r2SCAN predicts that RbLaSi(CN2)4 (space group I-4) has a calculated V(∂E_g^dir/∂V) of -6.58 eV and an inverse volume compressibility of 19.9 GPa.